[r²SCAN+rVV10] non-crystalline Sb0.52Te0.36Sn0.12 (remark: a learned potential made the glass): gravimetric density = 6.125 g cm⁻³, elastic modulus = 29.188 GPa, average coordination number Z = 3.008, average bond distance = 2.943 Å, ΔEf = 0.020 eV per atom
[r2SCAN] Sc2Ni2Sn intermetallic (P4/mbm, No. 127), (100)-oriented surface, no spin: WF = 3.3 eV
[DD-RSH-CAM] ZnAlPSe (R3m, No. 160), Li atom occupying a Zn lattice site (Li_Zn) (remark: further charges may be stable): E(0/1-) - E_VBM = 0.62 eV, E_CBM - E(0/1-) = 2.60 eV
[r2SCAN] Sr2Pt5Ge4 (Fmmm): mean Sr Bader volume = 18.8 Å³, mean Pt Bader volume = 23.3 Å³, mean Ge Bader volume = 16.7 Å³
[r²SCAN shifted to the HSE06 gap] Sr2CuRuO6 (strontium copper ruthenium oxide) (C2/m, No. 12): index of refraction for b-polarized light (589 nm) = 1.96, index of refraction at 589 nm for light polarized 6° from the c-axis = 2.43, index of refraction at 589 nm approximately perpendicular to the bc-plane = 3.54
[PBEsol+D3(BJ)] HgO (P3221), As substituting for O, 1 in 12: total spin moment ms of the cell = 0.997 Bohr magnetons, maximum local spin moment = 0.253 Bohr magnetons
[r2SCAN] Sr2Pd3AsP2 (Immm, No. 71): mean ε2 over 800–2500 nm (interband only, no Drude term) = 21
[r2SCAN] CaSi7N10 (Pc, No. 7) (remark: signs depend on the cell's orientation): clamped-ion electro-optic coefficient r33 = 0.04 pm/V, clamped-ion electro-optic coefficient r13 = 0.29 pm/V, clamped-ion electro-optic coefficient r53 = 0.07 pm/V, clamped-ion electro-optic coefficient r23 = -0.07 pm/V, clamped-ion electro-optic coefficient r11 = 0.26 pm/V, clamped-ion electro-optic coefficient r51 = 0.29 pm/V
[HSE06] Sr2SnGeTe4 (P2/m), (001) surface, ending in half a plane of SnGe over 2 Te, from the bulk band edges: surface electron affinity = 3.2 eV
[HSE06] C5H4N2O5Pb(10-1) surface (P2_1/c, No. 14), terminated by H (out of CHN), with half a plane of Pb2H2O2, CN (out of CHN) and H2O2 beneath, from the bulk band edges: VBM depth below vacuum = 6.5 eV
[LDA against the same mixture relaxed again] monoclinic Nb6C5, compare: mixture: E(compound) − E(competing-phase mixture) in DFT-LDA = -68 meV atom⁻¹
[r²SCAN+U] ZnCoF6 (zinc cobalt fluoride) (R-3, No. 148): CBM effective mass = 30.00 mₑ
[r2SCAN] MnNiP2 (manganese nickel phosphide) (Pmc2_1, No. 26): maximum spin moment within an atomic sphere = 1.96 Bohr magnetons, energy difference E_non-AM − EAM between the most stable non-altermagnetic and altermagnetic orders = -8.5 meV per magnetic atom
[r2SCAN] LaCu intermetallic (Pnma, No. 62): imaginary dielectric function ε2 (interband only) at 3 eV = 8.4, imaginary dielectric function ε2 (interband only) at 5 eV = 5.6
[LDA] CaAgIn intermetallic (I4/mmm, No. 139): DOS within ~0.2 eV of EF = 0.404 states/eV per atom
[r²SCAN+U] Rb2KNiF6 (rubidium potassium nickel fluoride) (I4/mmm, No. 139) (remark: has imaginary modes): minimum phonon frequency (negative if imaginary) = -29 1/cm, ω_max = 667 1/cm, highest Γ-point LO phonon wavenumber = 667 1/cm